Calculated properties

Q: What does PBEsol give for Pt10PbGe (Pmmm)?
A: The volume of the unit cell (12 atoms) is 187.3 Å³.

Task: estimate the r2SCAN result for Ba3YN3 (#12).
Answer: volume of the unit cell 3864 Å³, number of formula units Z 20 and volume per atom 27.60 Å³

Q: What does HSE06 give for Si2GeO6 (#8)?
A: The volume of the unit cell is 155.3 Å³ and the number of formula units Z is 2.

Task: estimate the PET-OMat-S (machine-learned potential) result for SnC (#156).
Answer: volume of the unit cell (20 atoms) 328.0 Å³

Task: estimate the PBEsol result for TiAgCu2 (#225).
Answer: volume of the unit cell (Z = 4) 219.6 Å³ and volume per atom 13.73 Å³

Task: estimate the SevenNet-l3i5 (machine-learned potential) result for LaAlF6 (Fm-3m).
Answer: volume of the unit cell 579.6 Å³ and number of atoms in the cell 32

Q: What does PBEsol give for TiNiAl2 (P4/mmm)?
A: The volume of the unit cell (4 atoms) is 55.33 Å³.

Task: estimate the HSE06 result for Ti2Nb2Cr6CoNi (#10).
Answer: volume of the unit cell (Z = 1) 155.1 Å³

Q: What does HSE06 give for LiSrBi (#62)?
A: The volume of the unit cell is 346.4 Å³ and the number of formula units Z is 4.

Q: What does SCAN give for CuScO2 (#123)?
A: The volume of the unit cell (Z = 1) is 41.56 Å³.

Task: estimate the revPBE result for La2NiO4 (#69) (remark: doubtful).
Answer: volume of the unit cell (28 atoms) 413.3 Å³

Q: What does PET-OMAD-S (machine-learned potential) give for SnGe3SeTe3 (R3m)?
A: The volume of the unit cell (hexagonal axes) is 625.1 Å³ and the number of formula units Z is 3.